Computed values

Formula	Space group	Case	Method	Seebeck coefficient at 900 K and a carrier concentration of 1e+18 cm⁻³ [uV/K]	Seebeck coefficient at 900 K and a carrier concentration of 1e+19 cm⁻³ [uV/K]	Seebeck coefficient at 900 K and a carrier concentration of 1e+20 cm⁻³ [uV/K]
orthorhombic ordered Mg<sub>0.75</sub>Hg<sub>0.25</sub>O	Cmmm	free carriers (electrons)	HSE06+SOC	-472	-277	-111
cubic antiperovskite Na<sub>3</sub>OCl	-	free carriers (electrons)	HSE06+SOC	-514	-318	-140